| formula | space group | case | functional | result |
|---|---|---|---|---|
| AlGa<sub>2</sub>Zn<sub>5</sub> | Pbam | - | r2SCAN | bare plasma frequency ω<sub>pl</sub> 10.49 eV; root mean square (RMS) electron velocity on the Fermi surface 15.2 ×10⁵ m/s; ρ<sub>0λ</sub> product 7.01 ×10⁻¹⁶ Ω m²; min. plasma freq. 10.02 eV; largest intraband plasma frequency 11.11 eV; ρ<sub>0λ</sub> along the best axis 6.30 ×10⁻¹⁶ Ω m² |
| orthorhombic barium orthosilicate | Pnma | on the r2SCAN structure | QSGW with the vertex | calculated smallest direct band-gap energy E<sub>g</sub>,dir 8.77 eV |